{"formula": "MgMo2Se4", "sg": "Fd-3m", "xc": "PBEsol", "remark": "not the ground state", "incompressibility [GPa]": 62}
{"formula": "RhPd3Zn4", "sg": "Pmmm", "xc": "r2SCAN", "incompressibility [GPa]": 170}
{"formula": "Hf3VIr12", "sg": "P4/mmm", "xc": "r2SCAN", "incompressibility [GPa]": 311}
{"formula": "MoAlO4", "sg": "Cmmm", "xc": "HSE06", "incompressibility [GPa]": 260}
{"formula": "LaV6Sn6", "sg": "P6/mmm", "xc": "r2SCAN", "incompressibility [GPa]": 80}
{"formula": "Pr2SiO4Te", "sg": "P2_1/c", "xc": "r2SCAN", "incompressibility [GPa]": 83}
{"formula": "Ta3Nb2Ir15", "sg": "P4/mmm", "xc": "r2SCAN", "incompressibility [GPa]": 346}
{"formula": "Mn4GaGe3", "sg": "R3", "xc": "r2SCAN", "incompressibility [GPa]": 79}
{"formula": "YNi5P2", "sg": "Immm", "xc": "r2SCAN", "incompressibility [GPa]": 177}
{"formula": "Sr2Ir3PdAs4", "sg": "P-4m2", "xc": "r2SCAN", "incompressibility [GPa]": 127}
{"formula": "PtIrO2", "sg": "R-3m", "xc": "r2SCAN", "incompressibility [GPa]": 229}
{"formula": "SrHg2Al2", "sg": "I4/mmm", "xc": "HSE12s", "incompressibility [GPa]": 57}
{"formula": "ScGaO3", "sg": "P63cm", "xc": "r2SCAN", "incompressibility [GPa]": 198}
{"formula": "TlFeBr4", "sg": "Pnna", "xc": "r²SCAN+U+rVV10", "incompressibility [GPa]": 15}
{"formula": "Ti2Mn3Fe", "sg": "R-3m", "xc": "r2SCAN", "incompressibility [GPa]": 144}
{"formula": "CaWF5", "sg": "C2/c", "xc": "r²SCAN+U", "incompressibility [GPa]": 71}
{"formula": "SrAgSn", "sg": "Pnma", "xc": "r2SCAN", "incompressibility [GPa]": 49}
{"formula": "Sr3Ga3Ge2TaO14", "sg": "P321", "xc": "r2SCAN", "incompressibility [GPa]": 102}
{"formula": "U4Os7Si6", "sg": "I4/mmm", "xc": "r2SCAN", "incompressibility [GPa]": 192}
{"formula": "Pt3TeS3Se2", "sg": "P3m1", "xc": "rVV10", "incompressibility [GPa]": 56}
{"formula": "Ta3W", "sg": "Immm", "xc": "r2SCAN", "incompressibility [GPa]": 226}
{"formula": "Hf10Si7", "sg": "P-31m", "xc": "r2SCAN", "incompressibility [GPa]": 147}
{"formula": "La3CoGa3Si2", "sg": "P-62m", "xc": "r2SCAN", "incompressibility [GPa]": 73}
{"formula": "Zr3AlN", "sg": "Cmcm", "xc": "r2SCAN", "incompressibility [GPa]": 146}